Simulation summary

[PBEsol] Al2Ga2S5Se (C2): calculated band gap E_g = 1.12 eV
[HSE06] W2MoTe2Se4 (P3m1): calculated band gap E_g = 0.78 eV
[r2SCAN] Ba3Al10TiO20 (barium aluminum titanium oxide) (C2/m): calculated band gap E_g = 3.76 eV
[HSE06] SrZr(BO3)2 (R-3): calculated band gap E_g = 6.49 eV
[PBEsol] B3P2Sb (P3m1), biaxially strained by +1% in the (0001) plane, cell otherwise fixed: calculated band gap E_g = 0.26 eV
[WC] Sr4SbBiO (I4mm): calculated band gap E_g = 0.96 eV
[HSE06] Ba2MgTeO6 (Fm-3m): calculated band gap E_g = 3.99 eV
[HSE06] Ba2NpRuO6 (barium neptunium ruthenium oxide) (Fm-3m): calculated band gap E_g = 0.93 eV
[r2SCAN] AuAsTe (C2/m), (1 0 0) face, 5.9 Å slab: calculated band gap E_g = 0.00 eV
[HSE12s] alpha-VIr (Cmmm): calculated band gap E_g = 0.00 eV
[HSE06] RbBrCl2 (R-3m): calculated band gap E_g = 3.77 eV
[HSE06] Ta2Nb2CN (Imm2), cell parameters taken from Ta2Mo2CN: calculated band gap E_g = 0.00 eV